When Sr₃Ru₂O₇ in No. 68 is calculated with r2SCAN (remark: the magnetic order is undecided), the total spin moment is 4.00 μB per formula unit.
When PbRuO₃ in No. 221 is calculated with PBEsol (remark: doubtful; another spin order may be lower), the total spin moment is 1.48 μB per formula unit.
We ran WC on MnCoPt₃Pd₃ in No. 115 (remark: another spin order may be lower) and found that its total magnetic moment is 7.68 μB per formula unit.
We ran r2SCAN on La₆Ti₄TcSb₆SiO₃₆ in No. 143 (remark: the magnetic order is undecided) and found that its total spin moment is 3.00 μB per formula unit.
We ran PBEsol on Sr₂CoAg in No. 123 (remark: another spin order may be lower) and found that its total magnetic moment is 0.67 μB per formula unit.
We ran r2SCAN on Er₃Cu₄Ge₄ in No. 71 (remark: 4f moments left out) and found that its magnetic moment is 0.00 μB/formula unit.
We ran PBE on FeCoPt₂ in No. 65 and found that its total spin moment per formula unit is 5.66 μB.
When Co₄Ni₂Al₃In₃ in No. 139 is calculated with HISS (remark: another spin order may be lower), the total spin moment is 7.21 μB/formula unit.
We ran r²SCAN+rVV10 on LiSrP in P63/mmc and found that its net magnetic moment is 0.00 μB/formula unit.
When LiSi₂BO₆ in No. 5 is calculated with r²SCAN+rVV10, the net magnetic moment per formula unit is 0.00 μB.
When Hf₃Ru₃SiAs₂ in No. 189 is calculated with r2SCAN, the net moment is 0.00 μB/formula unit.
We ran r2SCAN on Cu₂CoHfSe₄ in No. 121 and found that its magnetic moment is 0.00 μB/formula unit.
When EuCdGeS₄ in No. 40 is calculated with vdW-DF-cx (remark: in its own antiferromagnetic order), the net moment per formula unit is 0.00 μB.
We ran r²SCAN+U on Ba₂ScMoO₆ in No. 136 and found that its magnetic moment per formula unit is 1.0 μB.
We ran r²SCAN+rVV10 on Cs₂AgI₂Cl₄ in No. 139 (remark: the magnetic order is undecided) and found that its magnetic moment is 1.00 μB per formula unit.
We ran r2SCAN on Ta₃V₁₄S₃₂ in No. 156 (remark: the magnetic order is undecided) and found that its total spin moment is 0.00 μB per formula unit.
We ran PBE+D3(BJ) on TiVI6 in P-31m (remark: other calculations of this phase find no net moment) and found that its net magnetic moment per formula unit is 2.60 μB.
We ran r2SCAN on BaP₂O₆ in No. 162 and found that its total magnetic moment per formula unit is 0.00 μB.
When Li17RhTa18O36 in P-3m1 is calculated with r2SCAN (remark: the magnetic order is undecided), the magnetic moment is 2.00 μB/formula unit.
When KNaMg₂Si₄O₁₀F₂ in No. 12 is calculated with r2SCAN, the total magnetic moment is 0.00 μB/formula unit.
We ran r²SCAN+rVV10 on LiScHf₃Te₄Se₄ in No. 156 and found that its net moment is 0.00 μB/formula unit.
When Li₂Al₅F in No. 119 is calculated with r2SCAN, the net moment is 0.00 μB per formula unit.
We ran r2SCAN on Sr₃Sc₂O₅Se in No. 123 and found that its total magnetic moment is 0.00 μB per formula unit.
When Co₅Pd₁₃Sn₂ in No. 123 is calculated with PBE, the magnetic moment is 12.48 μB per formula unit.
When NiSb₂O₆ in No. 136 is calculated with r²SCAN+U, the total magnetic moment is 0.00 μB per formula unit.
When Ba₃Ga₂Sb₄ in No. 62 is calculated with HSEsol, the magnetic moment is 0.00 μB per formula unit.
We ran r²SCAN+rVV10 on Cu₂BeGeS₄ in No. 121 and found that its magnetic moment per formula unit is 0.00 μB.
We ran r²SCAN+rVV10 on BaAgSF in No. 129 and found that its total magnetic moment is 0.00 μB per formula unit.
When CuTi₁₅O₃₂ in No. 12 is calculated with r²SCANh (remark: the magnetic order is undecided), the magnetic moment per formula unit is 2.45 μB.
We ran r2SCAN on Ca₂Pt₂Si in No. 15 and found that its net magnetic moment per formula unit is 0.00 μB.
When Ag₂HgF₁₂ in No. 148 is calculated with PBE, the total spin moment per formula unit is 0.00 μB.
We ran LDA on MoVS₄ in No. 187 and found that its magnetic moment per formula unit is 0.00 μB.